Calculated properties

* BaV10O15 [Cmce]: r2SCAN+U CV at 50 K 42 J/(mol K), CV at 100 K 153 J/(mol K), CV at 200 K 372 J/(mol K), CV at 298 K 489 J/(mol K), CV at 600 K 601 J/(mol K), CV at 1000 K 632 J/(mol K)
* SrCaAl4O8 [Imm2]: DFT (r2SCAN) CV at 50 K 36 J/(mol K), CV at 100 K 95 J/(mol K), CV at 200 K 185 J/(mol K), CV at 298 K 241 J/(mol K), CV at 600 K 312 J/(mol K), CV at 1000 K 335 J/(mol K)
* DyAsSe [Pnma]: DFT (r2SCAN) CV at 50 K 26.4 J/(mol K), CV at 100 K 54.3 J/(mol K), CV at 200 K 68.7 J/(mol K), CV at 298 K 72.0 J/(mol K), CV at 600 K 74.1 J/(mol K), CV at 1000 K 74.7 J/(mol K)
* CsTl2CdCl5 [I4/mcm]: r2SCAN+rVV10 CV at 50 K 133.2 J/(mol K), CV at 100 K 183.6 J/(mol K), CV at 200 K 211.5 J/(mol K), CV at 298 K 217.8 J/(mol K), CV at 600 K 223.2 J/(mol K), CV at 1000 K 224.1 J/(mol K)
* zircon erbium vanadate (ErVO4): DFT (r2SCAN) CV at 50 K 18.6 J/(mol K), CV at 100 K 51.0 J/(mol K), CV at 200 K 90.6 J/(mol K), CV at 298 K 110.4 J/(mol K), CV at 600 K 135.6 J/(mol K), CV at 1000 K 144.0 J/(mol K)
* PtTe2 [P-3m1]: r2SCAN+rVV10 CV at 50 K 31.2 J/(mol K), CV at 100 K 57.3 J/(mol K), CV at 200 K 69.6 J/(mol K), CV at 298 K 72.6 J/(mol K), CV at 600 K 74.1 J/(mol K), CV at 1000 K 74.7 J/(mol K); vs experiment: heat capacity = 75.4 J/(mol K) (moncheite, 298 K)
* paracelsian (barium aluminum silicate) (BaAl2Si2O8): DFT (r2SCAN) CV at 50 K 35 J/(mol K), CV at 100 K 84 J/(mol K), CV at 200 K 159 J/(mol K), CV at 298 K 209 J/(mol K), CV at 600 K 281 J/(mol K), CV at 1000 K 307 J/(mol K)
* GaCr3VTe8 [R3m]: r2SCAN+rVV10 CV at 50 K 129 J/(mol K), CV at 100 K 233 J/(mol K), CV at 200 K 295 J/(mol K), CV at 298 K 311 J/(mol K), CV at 600 K 321 J/(mol K), CV at 1000 K 322 J/(mol K)
* C2H8CaO6P2 [C2/c]: r2SCAN+rVV10 CV at 50 K 42 J/(mol K), CV at 100 K 99 J/(mol K), CV at 200 K 173 J/(mol K), CV at 298 K 226 J/(mol K), CV at 600 K 325 J/(mol K), CV at 1000 K 386 J/(mol K)
* Pd20Te7 [R-3]: DFT (r2SCAN) CV at 50 K 332 J/(mol K), CV at 100 K 540 J/(mol K), CV at 200 K 634 J/(mol K), CV at 298 K 656 J/(mol K), CV at 600 K 670 J/(mol K), CV at 1000 K 672 J/(mol K)
* Ca3Y2Si3O12 [Ia-3d]: DFT (r2SCAN) CV at 50 K 38 J/(mol K), CV at 100 K 132 J/(mol K), CV at 200 K 274 J/(mol K), CV at 298 K 354 J/(mol K), CV at 600 K 448 J/(mol K), CV at 1000 K 480 J/(mol K)
* Cs2VF6 [Cmcm]: r2SCAN+U CV at 50 K 76.5 J/(mol K), CV at 100 K 125.1 J/(mol K), CV at 200 K 172.8 J/(mol K), CV at 298 K 194.4 J/(mol K), CV at 600 K 216.0 J/(mol K), CV at 1000 K 221.4 J/(mol K)